DFT results

CuKMn$_{3}$Se$_{4}$ (space group #67) / r2SCAN / calculated density 4.08 g/cm3 / energy relative to competing phases 25 meV/atom / cohesive energy (E$_{coh}$) 3.65 eV/atom
Cs3LuI6 (space group C2) / r2SCAN+rVV10 / calculated density 3.93 g/cm3 / energy relative to competing phases 102 meV/atom / cohesive energy (E$_{coh}$) 3.20 eV/atom [lab value: Cs3LuI6 (phase not stated): density 4.8 g/cm³ (Ce-doped)]
LiNbO3-type LiO$_{3}$Re / r2SCAN / calculated density 8.02 g/cm3 / cohesive energy (E$_{coh}$) 5.39 eV/atom / N(E$_{F}$) 0.33 per eV per atom
NiS$_{4}$ (space group #2) / r2SCAN+rVV10 / calculated density 3.18 g/cm3 / cohesive energy (E$_{coh}$) 3.55 eV/atom
K2Ni2CoF9 (space group P3m1) / r2SCAN+U / calculated density 3.81 g/cm3 / energy relative to competing phases 29 meV/atom
Ir$_{7}$Sc$_{4}$Si$_{6}$ (space group #229) / r2SCAN / calculated density 10.89 g/cm3 / energy relative to competing phases -30 meV/atom / cohesive energy (E$_{coh}$) 6.66 eV/atom / N(E$_{F}$) 0.37 per eV per atom
As$_{2}$Ca (space group #139) / r2SCAN+rVV10 / calculated density 4.40 g/cm3 / cohesive energy (E$_{coh}$) 3.54 eV/atom / N(E$_{F}$) 0.309 per eV per atom
CuScSi (space group #194) / r2SCAN / calculated density 4.77 g/cm3 / cohesive energy (E$_{coh}$) 4.85 eV/atom / N(E$_{F}$) 0.392 per eV per atom [lab value: CuScSi (TiNiSi type, Pnma): density 4.81 g/cm³ (X-ray density, X-ray diffraction)]
Cl$_{6}$IP (space group #1) / PBE+D3 / calculated density 2.36 g/cm3 [lab value: Cl6IP (tetragonal, P-421m): density 2.53 g/cm³ (single crystal, X-ray density from lattice constants, X-ray diffraction)]
CsYHgTe3 (space group Cmcm) / r2SCAN+rVV10 / calculated density 6.08 g/cm3 / energy relative to competing phases -26 meV/atom / cohesive energy (E$_{coh}$) 3.42 eV/atom
ThVB4 (space group Cmmm) / PBE / calculated density 8.25 g/cm3 / energy relative to competing phases 1 meV/atom / cohesive energy (E$_{coh}$) 6.78 eV/atom / N(E$_{F}$) 0.22 per eV per atom
AuLaO$_{5}$Se (space group #2) / r2SCAN+rVV10 / calculated density 6.44 g/cm3 / cohesive energy (E$_{coh}$) 4.74 eV/atom
HfSiTe (space group P4/nmm) / r2SCAN / calculated density 8.04 g/cm3 / energy relative to competing phases -9 meV/atom / cohesive energy (E$_{coh}$) 5.23 eV/atom / N(E$_{F}$) 0.21 per eV per atom [lab value: density 8.47 g/cm³ (calculated from lattice parameters)]
AgF$_{6}$Ni (space group #2) / r2SCAN+U / calculated density 4.85 g/cm3 / energy relative to competing phases 25 meV/atom
AlIrSc$_{2}$ (space group #225) / PBE / calculated density 7.15 g/cm3 / energy relative to competing phases 28 meV/atom / cohesive energy (E$_{coh}$) 5.48 eV/atom / N(E$_{F}$) 0.38 per eV per atom
Li$_{2}$Mn$_{2}$O$_{3}$Tl$_{13}$ (space group #12) / r2SCAN / calculated density 10.32 g/cm3 / energy relative to competing phases 95 meV/atom / cohesive energy (E$_{coh}$) 2.85 eV/atom / N(E$_{F}$) 0.39 per eV per atom
YTe5 (space group P4/nmm) / r2SCAN+rVV10 / calculated density 6.44 g/cm3 / cohesive energy (E$_{coh}$) 3.48 eV/atom / N(E$_{F}$) 0.38 per eV per atom
AgF$_{6}$Pb$_{2}$Tl (space group #164) / PBEsol / calculated density 7.87 g/cm3
Ir$_{2}$NiOs (space group #123) / r2SCAN / calculated density 19.69 g/cm3 / cohesive energy (E$_{coh}$) 6.73 eV/atom / N(E$_{F}$) 0.979 per eV per atom
AgPo$_{2}$Tm (space group #113) / r2SCAN+rVV10 / calculated density 9.50 g/cm3 / energy relative to competing phases 39 meV/atom
CdMn$_{3}$O$_{6}$ (space group #146) / r2SCAN+U / calculated density 5.74 g/cm3 / energy relative to competing phases 33 meV/atom
Cs3Rb(O2)2 (space group C2) / r2SCAN+rVV10 / calculated density 4.64 g/cm3 / energy relative to competing phases 15 meV/atom / cohesive energy (E$_{coh}$) 3.02 eV/atom
Co$_{6}$P (space group #123) / r2SCAN / calculated density 8.20 g/cm3 / cohesive energy (E$_{coh}$) 4.57 eV/atom / N(E$_{F}$) 0.934 per eV per atom
PrRhCd2 (space group Fm-3m) / r2SCAN+rVV10 / calculated density 9.14 g/cm3 / N(E$_{F}$) 1.039 per eV per atom